Computed values

crystal	space group	theory	remark	result
CoNi$_{2}$Ga$_{2}$Ge	No. 38	r²SCAN	-	magnetic moment per formula unit 0.00 μB
spinel Dy$_{2}$CdS$_{4}$	-	r²SCAN	4f moments left out	total magnetic moment 0.00 μB/formula unit
RhSeI	No. 156	r2SCAN+rVV10	-	net moment per formula unit 0.00 μB
Co$_{3}$Cu$_{3}$Sn$_{2}$	No. 166	PBEsol	another spin order may be lower	magnetic moment per formula unit 3.34 μB
BeGa2Te2	R-3m	r2SCAN+rVV10	-	net magnetic moment 0.00 μB per formula unit
Tl$_{2}$HgTe$_{2}$	No. 14	r2SCAN+rVV10	-	magnetic moment 0.00 μB per formula unit
CdI2-type GeI2	P-3m1	rev-vdW-DF2	-	net magnetic moment 0.00 μB per formula unit
Co$_{10}$Ge$_{3}$O$_{16}$	No. 166	r²SCAN	the magnetic order is undecided	magnetic moment 6.00 μB per formula unit
VP$_{2}$O$_{7}$	No. 11	PBE	-	total magnetic moment per formula unit 0.00 μB
CuGaSi$_{2}$	No. 44	r²SCAN	-	total magnetic moment 0.00 μB per formula unit
titanium(IV) oxide-II	No. 60	r²SCAN	-	net magnetic moment per formula unit 0.00 μB
NbMn2AlC2	P63/mmc	PBEsol	-	magnetic moment 0.00 μB per formula unit
Se6S	C2	r²SCAN	-	total magnetic moment per formula unit 0.00 μB
Mn2FeZn	F-43m	PBEsol	doubtful	net magnetic moment 0.09 μB per formula unit
Ca$_{4}$SnO$_{5}$	No. 79	r2SCAN+rVV10	-	magnetic moment 0.00 μB per formula unit
NaCaBi	Pnma	r2SCAN+rVV10	-	total magnetic moment 0.00 μB per formula unit
Cu$_{4}$Te$_{2}$SeCl	No. 121	r2SCAN+rVV10	-	total magnetic moment per formula unit 0.00 μB
W$_{8}$Os$_{2}$C$_{7}$	No. 166	PBEsol	-	net moment 0.00 μB per formula unit
CeLaCo$_{2}$Si$_{2}$	No. 99	PBEsol	another spin order may be lower	magnetic moment per formula unit 1.44 μB
Mn$_{4}$CuC$_{2}$As	No. 187	r²SCAN	another spin order may be lower	net magnetic moment 10.02 μB/formula unit
TiCu2Co2	I4/mmm	PBEsol	another spin order may be lower	magnetic moment 2.65 μB/formula unit
Ni$_{5}$Ge$_{3}$	No. 8	r²SCAN	-	net magnetic moment 0.00 μB/formula unit
NbCr$_{2}$Si$_{6}$	No. 21	r²SCAN	-	net moment per formula unit 0.00 μB
D03 Fe$_{3}$Ga	No. 225	r²SCAN	-	net moment per formula unit 7.67 μB
Ba$_{2}$Mn$_{3}$Pd$_{7}$O$_{14}$	No. 12	r²SCAN	another spin order may be lower	net magnetic moment 4.99 μB/formula unit
Mn$_{2}$Pt$_{3}$Ni$_{3}$	No. 8	r²SCAN	not the ground state	total magnetic moment 10.63 μB per formula unit
C$_{2}$H$_{12}$FeN$_{10}$O$_{6}$	No. 2	r2SCAN+rVV10	-	magnetic moment 4.00 μB/formula unit
NaTl$_{2}$BiF$_{6}$	No. 148	r2SCAN+rVV10	-	total spin moment per formula unit 0.00 μB
Mn$_{2}$Ge$_{3}$O$_{8}$	No. 12	r2SCAN+U	-	net magnetic moment 0.00 μB per formula unit
Hf2BN	Cmcm	PBEsol	-	total spin moment 0.00 μB per formula unit
Ba2IrH5	Pmn21	r²SCAN	-	total spin moment 0.00 μB/formula unit
Zr4TaAl3	I4/mcm	r²SCAN	-	total magnetic moment 0.00 μB/formula unit